r²SCAN+D4 gives F6H3N (P1) a magnetic moment of 0.00 μB per formula unit.

r²SCAN+D4 predicts that dibismuth tritelluride (Bi2Te3) (C2/m) has a magnetic moment of 0.00 μB per formula unit.

r2SCAN meta-GGA predicts that BLiO24Si11 (P1) has a magnetic moment of 0.00 μB per formula unit.

HSE06 hybrid DFT predicts that CuN2O8Sr2 (C2/m) (remark: another spin order may be lower) has a magnetic moment of 1.00 μB per formula unit.

r2SCAN meta-GGA gives Ca3F4S2 (Pmc21) a magnetic moment of 0.00 μB per formula unit.

r²SCAN+rVV10 predicts that LuNa3P6S18Y2 (P21) has a magnetic moment of 0.00 μB per formula unit.

r2SCAN meta-GGA gives CCs4I3 (R-3m) a magnetic moment of 0.00 μB per formula unit.

HSE06+D3 predicts that CsLaTe3Zn (Cmcm) has a magnetic moment of 0.00 μB per formula unit.

PBEsol+U predicts that AsBaO6Ru (P312) (remark: not the ground state) has a magnetic moment of 2.75 μB per formula unit.

r2SCAN meta-GGA predicts that CuMn5Na4O10 (P-1) has a magnetic moment of 0.00 μB per formula unit.

r²SCANh predicts that Ca7Cu16SnS16 (P-3m1) has a magnetic moment of 0.00 μB per formula unit.

r2SCAN meta-GGA predicts that CaPdSn (Pnma) has a magnetic moment of 0.00 μB per formula unit.

r2SCAN meta-GGA predicts that tantalum(II) oxide (TaO) (R-3m) has a magnetic moment of 0.00 μB per formula unit.

r2SCAN meta-GGA predicts that LiSe2Tl (P-4m2) has a magnetic moment of 0.00 μB per formula unit.

EV93 gives Ba2CoCu2O2S2 (I4/mmm) (remark: other calculations of this phase find no net moment) a magnetic moment of 2.18 μB per formula unit.

HSE12s gives CoCu3 (R-3m) (remark: other calculations of this phase find no net moment) a magnetic moment of 2.07 μB per formula unit.

r²SCAN+rVV10 gives NaNdBr4 (P2/c) (remark: 4f moments left out) a magnetic moment of 0.00 μB per formula unit.

DFT (PBEsol) gives Ir2MoNbSi2 (Pmc21) a magnetic moment of 0.43 μB per formula unit.

r2SCAN meta-GGA predicts that C2Mn4Mo (C2/c) has a magnetic moment of 0.99 μB per formula unit.

r2SCAN meta-GGA predicts that Co3NiAlSi3 (Pm) (remark: the magnetic order is undecided) has a magnetic moment of 1.45 μB per formula unit.

r2SCAN meta-GGA gives LaMg4Ni2 (I4/mmm) a magnetic moment of 0.00 μB per formula unit.

rev-vdW-DF2 gives Ga2MgN4Sn (I-42m) a magnetic moment of 0.00 μB per formula unit.

r²SCAN+rVV10 gives BaGa5La2 (R-3m) a magnetic moment of 0.00 μB per formula unit.

DFT (PBEsol) gives FePd5 (Cmmm) a magnetic moment of 4.85 μB per formula unit.